Simulation summary

| compound | space group | method | electronic specific heat coefficient [mJ/(mol K²)] | lab value |
|---|---|---|---|---|
| CMo | P2_1/m | PBEsol+DMFT | 2.486 | CMo (phase not stated): Sommerfeld coefficient 4.4 mJ/(mol K²) (nearly stoichiometric, composition closest to 1:1) |